compound & space group & functional & result \\
\hline
K$_{2}$MoO$_{2}$S$_{2}$ & C2/c & r²SCAN+rVV10 & volume of the unit cell (28 atoms) 628.6 Å³ \\
Li & Im$\bar{3}$m & vdW-DF2 & volume of the unit cell (2 atoms) 38.80 Å³ \\